[GGA-PBEsol] InCr₂Se₄ in I4₁/amd, no. 141: lattice parameter along the a axis = 7.638 Å, c-axis length = 10.79 Å